{"compound": "Nb2ZrC3", "space_group": "Immm", "system": "(010) face, slab thickness = 9.0 Å", "method": "HSE06 hybrid DFT", "E_vac − EF [eV]": 3.35}
{"compound": "Cr3Te4", "space_group": "C2/m", "method": "r2SCAN+rVV10", "N(EF) with SOC [per eV per atom]": 0.32}